We ran r2SCAN+DMFT at 600 K with a fixed double counting on pyrite-type NiSe2 in Pa-3 (double counting: fixed, bands: r2scan, kelvin: 600) and found that its magnetic ions' share of the states at the poorer edge of the gap by DMFT, taken as 0 if there is no gap or a wide band sets it is 0.00 %.
When Cs₂AgNbTe₄ in Fddd, #70 is calculated with PBEsol+DMFT at 600 K with a fixed double counting, the magnetic ions' share of the states at the poorer edge of the gap by DMFT, taken as 0 if there is no gap or a wide band sets it is 0.00 %.
When perovskite calcium ferrate(IV) in Pnma, #62 (double counting: following, kelvin: 600) is calculated with PBEsol+DMFT at 600 K, the magnetic ions' share of the states at the poorer edge of the gap by DMFT, taken as 0 if there is no gap or a wide band sets it is 14 %.
We ran r2SCAN+DMFT at 600 K with U = 6.6 eV, J = 0.4 eV and a fixed double counting on FeGaSn in Fddd, #70 (u: 6.6, j: 0.4, double counting: fixed, bands: r2scan, kelvin: 600) and found that its magnetic ions' share of the states at the poorer edge of the gap by DMFT, taken as 0 if there is no gap or a wide band sets it is 0.00 %.
When Fe₄Al₉ in P4/mmm, #123 (double counting: fixed, kelvin: 600) is calculated with r2SCAN+DMFT at 600 K with a fixed double counting, the magnetic ions' share of the states at the poorer edge of the gap by DMFT, taken as 0 if there is no gap or a wide band sets it is 0.00 %.
When Fe₆SnSb in P6̄m2, #187 (double counting: fixed, bands: r2scan, kelvin: 600) is calculated with r2SCAN+DMFT at 600 K with a fixed double counting, the magnetic ions' share of the states at the poorer edge of the gap by DMFT, taken as 0 if there is no gap or a wide band sets it is 0.00 % and the mean lasting moment of the Fe atoms by DMFT is 1.80 μB.
When Fe3Ga2 in R-3m (double counting: fixed, bands: pbesol, kelvin: 600) is calculated with PBEsol+DMFT at 600 K with a fixed double counting, the magnetic ions' share of the states at the poorer edge of the gap by DMFT, taken as 0 if there is no gap or a wide band sets it is 0.00 %.
We ran r2SCAN+DMFT at 600 K with a fixed double counting on Ti₂Cr₂GaC₃ in P6₃/mmc, #194 (double counting: fixed, bands: r2scan, kelvin: 600) and found that its magnetic ions' share of the states at the poorer edge of the gap by DMFT, taken as 0 if there is no gap or a wide band sets it is 0.00 %.